[HSE03] SrZrN2 in R-3m: unit cell volume (hexagonal axes) = 173.3 Å³, number of formula units Z = 3
[HSE06] Cs6Li4MgAs28 in Fd-3m: unit cell volume = 14270 Å³, number of formula units Z = 8
[r2SCAN+rVV10] MgNi5As4 in C2/m: conventional cell volume (Z = 2) = 278.8 Å³, volume per atom = 13.94 Å³
[r2SCAN+rVV10] chalcopyrite MgSiAs2: unit cell volume (Z = 4) = 371.2 Å³, volume per atom = 23.20 Å³
[SevenNet-l3i5 (machine-learned potential)] Ag2AlGaS4 in I-4: unit-cell volume = 351.2 Å³, number of formula units Z = 2, volume per atom = 21.95 Å³
[r2SCAN+U+rVV10] CuCrF7 in C2/m: conventional cell volume = 416.9 Å³, number of atoms in the cell = 36
[PBE] TiV3Mn4As4 in P-43m: volume of the unit cell = 180.6 Å³, number of atoms in the cell = 12
[r2SCAN] ZnPdCu2 in P4/mmm: cell volume V = 51.05 Å³, number of formula units Z = 1
[PBEsol] ZnPb2Br5Cl in Cm: cell volume (18 atoms) = 533.3 Å³
[HSE06] YTiN2 in R-3m: unit cell volume (hexagonal axes, Z = 3) = 138.4 Å³, volume per atom = 11.54 Å³
[SevenNet-l3i5 (machine-learned potential)] LiZnSO4F in C2/c: cell volume V (32 atoms) = 375.7 Å³
[PBEsol] pyrite-type PtSb2 in Pa-3: unit cell volume = 269.5 Å³, number of atoms in the cell = 12, volume per atom = 22.46 Å³